Computed values

We ran r2SCAN+U on NaNiInF6 in P321 and found that its volume of the conventional unit cell is 353.2 Å³, its number of atoms in the cell is 27 and its volume per atom is 13.08 Å³.

We ran SevenNet-0 (machine-learned potential) on Al3Cu in No. 221 and found that its cell volume V (Z = 1) is 60.08 Å³ and its volume per atom is 15.02 Å³.